{"compound": "Ca3Sn2O7", "space_group": "Cmcm", "system": "electrons", "method": "HSE06 + SOC", "peak thermoelectric power factor per relaxation time at 300 K [×10¹⁰ W/(m K² s)]": 2.7, "peak thermoelectric power factor per relaxation time at 600 K [×10¹⁰ W/(m K² s)]": 7.4, "peak thermoelectric power factor per relaxation time at 900 K [×10¹⁰ W/(m K² s)]": 13}
{"compound": "silver bismuth sulphide", "space_group": "R3̄m, no. 166", "system": "electron carriers", "method": "r²SCAN + SOC", "remark": "The undoped crystal's own electrons and holes change the coefficient by 10 μV/K or more up to 10¹⁹ per cm³ at 600 K and up to 10²⁰ at 900 K, and the second set's often at heavier doping and lower temperature too. Those values, of which some even have their sign reversed, hang on the gap, and on giving electrons and holes the same relaxation time. r2SCAN usually makes a gap too narrow. HSE06 gives these bands a gap of 0.67 eV", "peak thermoelectric power factor per relaxation time at 300 K [×10¹⁰ W/(m K² s)]": 6.4, "peak thermoelectric power factor per relaxation time at 600 K [×10¹⁰ W/(m K² s)]": 13, "peak thermoelectric power factor per relaxation time at 900 K [×10¹⁰ W/(m K² s)]": 29}
{"compound": "stillwellite-type strontium boroarsenate", "system": "free holes", "method": "HSE06 + SOC", "peak thermoelectric power factor per relaxation time at 300 K [×10¹⁰ W/(m K² s)]": 21, "peak thermoelectric power factor per relaxation time at 600 K [×10¹⁰ W/(m K² s)]": 29, "peak thermoelectric power factor per relaxation time at 900 K [×10¹⁰ W/(m K² s)]": 33}
{"compound": "BeSe₄Zn₃", "space_group": "I4̄2m, no. 121", "system": "electron carriers", "method": "r²SCAN + SOC", "peak thermoelectric power factor per relaxation time at 300 K [×10¹⁰ W/(m K² s)]": 1.6, "peak thermoelectric power factor per relaxation time at 600 K [×10¹⁰ W/(m K² s)]": 4.4, "peak thermoelectric power factor per relaxation time at 900 K [×10¹⁰ W/(m K² s)]": 8.2}
{"compound": "PbSe₃", "space_group": "P2₁/m, no. 11", "system": "electron carriers", "method": "HSE06 + SOC", "peak thermoelectric power factor per relaxation time at 900 K [×10¹⁰ W/(m K² s)]": 38}
{"compound": "aluminium nitride", "space_group": "R3m, no. 160", "system": "electron carriers", "method": "HSE06 + SOC", "peak thermoelectric power factor per relaxation time at 300 K [×10¹⁰ W/(m K² s)]": 8.6, "peak thermoelectric power factor per relaxation time at 600 K [×10¹⁰ W/(m K² s)]": 23, "peak thermoelectric power factor per relaxation time at 900 K [×10¹⁰ W/(m K² s)]": 38}
{"compound": "BrH₂O₆RbSe₂Zn", "space_group": "P2/c, no. 13", "system": "electron carriers", "method": "r²SCAN + SOC", "peak thermoelectric power factor per relaxation time at 300 K [×10¹⁰ W/(m K² s)]": 5.4, "peak thermoelectric power factor per relaxation time at 600 K [×10¹⁰ W/(m K² s)]": 13}
{"compound": "TbAuGe", "space_group": "P63mc", "system": "holes", "method": "r²SCAN + SOC", "remark": "The undoped crystal's own electrons and holes change the coefficient by 10 μV/K or more up to 10²⁰ per cm³ at 300 K, up to 10²⁰ at 600 K and up to 10²⁰ at 900 K, and the second set's often at heavier doping and lower temperature too. Those values, of which some even have their sign reversed, hang on the overlap, and on giving electrons and holes the same relaxation time. r2SCAN can close a real gap. In the DFT code and without spin-orbit coupling, HSE06 gives these bands no gap", "peak thermoelectric power factor per relaxation time at 300 K [×10¹⁰ W/(m K² s)]": 1.4, "peak thermoelectric power factor per relaxation time at 600 K [×10¹⁰ W/(m K² s)]": 5.9, "peak thermoelectric power factor per relaxation time at 900 K [×10¹⁰ W/(m K² s)]": 13}
{"compound": "FO₄PSn", "space_group": "Pnma, no. 62", "system": "electron carriers", "method": "HSE06 + SOC", "peak thermoelectric power factor per relaxation time at 300 K [×10¹⁰ W/(m K² s)]": 3.0, "peak thermoelectric power factor per relaxation time at 600 K [×10¹⁰ W/(m K² s)]": 8.3, "peak thermoelectric power factor per relaxation time at 900 K [×10¹⁰ W/(m K² s)]": 15}
{"compound": "ordered CuGa₀.₅Al₀.₅SeS", "space_group": "C2, no. 5", "system": "free holes", "method": "r²SCAN + SOC", "maximum PF/τ at 300 K with a Seebeck coefficient of at least 100 μV/K in magnitude [×10¹⁰ W/(m K² s)]": 14}
{"compound": "ordered Mg₀.₅Zn₀.₅SiAs₂", "space_group": "I4̄, no. 82", "system": "free holes", "method": "r²SCAN + SOC", "maximum PF/τ at 300 K with a Seebeck coefficient of at least 100 μV/K in magnitude [×10¹⁰ W/(m K² s)]": 9.2, "maximum PF/τ at 600 K with a Seebeck coefficient of at least 100 μV/K in magnitude [×10¹⁰ W/(m K² s)]": 36}
{"compound": "SrAu2SnSe4", "space_group": "I222", "system": "electrons", "method": "r²SCAN + SOC", "remark": "The undoped crystal's own electrons and holes change the coefficient by 10 μV/K or more up to 10¹⁸ per cm³ at 900 K, and the second set's often at heavier doping and lower temperature too. Those values hang on the gap, and on giving electrons and holes the same relaxation time. r2SCAN usually makes a gap too narrow. HSE06 gives these bands a gap of 1.28 eV", "maximum PF/τ at 300 K with a Seebeck coefficient of at least 100 μV/K in magnitude [×10¹⁰ W/(m K² s)]": 5.9}
{"compound": "La₂O₅S₂Zr₂", "space_group": "I4/mmm, no. 139", "system": "electron carriers", "method": "HSE06 + SOC", "maximum PF/τ at 600 K with a Seebeck coefficient of at least 100 μV/K in magnitude [×10¹⁰ W/(m K² s)]": 9.7, "maximum PF/τ at 900 K with a Seebeck coefficient of at least 100 μV/K in magnitude [×10¹⁰ W/(m K² s)]": 17}
{"compound": "BaN₈OSi₆", "space_group": "Imm2, no. 44", "system": "free holes", "method": "HSE06 + SOC", "peak thermoelectric power factor per relaxation time at 300 K [×10¹⁰ W/(m K² s)]": 24, "peak thermoelectric power factor per relaxation time at 600 K [×10¹⁰ W/(m K² s)]": 33, "peak thermoelectric power factor per relaxation time at 900 K [×10¹⁰ W/(m K² s)]": 36}
{"compound": "Hf2Pd2InBi", "space_group": "I-42d", "system": "holes", "method": "r²SCAN + SOC", "remark": "The undoped crystal's own electrons and holes change the coefficient by 10 μV/K or more up to 10¹⁹ per cm³ at 600 K and up to 10²⁰ at 900 K, and the second set's often at heavier doping and lower temperature too. Those values, of which some even have their sign reversed, hang on the gap, and on giving electrons and holes the same relaxation time. HSE06 gives these bands a gap of 0.46 eV", "peak thermoelectric power factor per relaxation time at 300 K [×10¹⁰ W/(m K² s)]": 16, "peak thermoelectric power factor per relaxation time at 600 K [×10¹⁰ W/(m K² s)]": 37, "peak thermoelectric power factor per relaxation time at 900 K [×10¹⁰ W/(m K² s)]": 54}
{"compound": "strontium nitride hydride", "space_group": "R3̄m, no. 166", "system": "electron carriers", "method": "HSE06 + SOC", "peak thermoelectric power factor per relaxation time at 300 K [×10¹⁰ W/(m K² s)]": 11, "peak thermoelectric power factor per relaxation time at 600 K [×10¹⁰ W/(m K² s)]": 30, "peak thermoelectric power factor per relaxation time at 900 K [×10¹⁰ W/(m K² s)]": 52}